Computed values

We ran r2SCAN on cementite-type Cr3C and found that its maximum phonon frequency is 676 cm-1, its average phonon frequency is 324 cm-1, its Debye temperature from the mean phonon frequency is 622 K, its largest phonon band gap is 119 cm-1, its energy of zero-point lattice vibrations is 60.3 meV/atom and its mass-specific isochoric heat capacity at 298 K is 0.478 kJ/(kg K).

When orthorhombic NdMnO3 is calculated with r2SCAN+U (remark: may be too low, without LO-TO splitting), the maximum phonon frequency is 638 cm-1.

We ran r2SCAN+U on MgMnF4 in P2_1/c, no. 14 and found that its maximum phonon frequency is 577 cm-1, its frequency of the highest longitudinal optical (LO) mode at the Γ point is 577 cm-1, its average phonon frequency is 282 cm-1, its Debye temperature from the mean phonon frequency is 541 K, its largest phonon band gap is 0 cm-1 and its energy of zero-point lattice vibrations is 52.4 meV/atom.

We ran r2SCAN on BiZnO3 in R3, no. 146 and found that its maximum phonon frequency is 591 cm-1, its frequency of the highest longitudinal optical (LO) mode at the Γ point is 587 cm-1, its average phonon frequency is 274 cm-1, its Debye temperature from the mean phonon frequency is 526 K, its largest phonon band gap is 14 cm-1 and its energy of zero-point lattice vibrations is 51.0 meV/atom.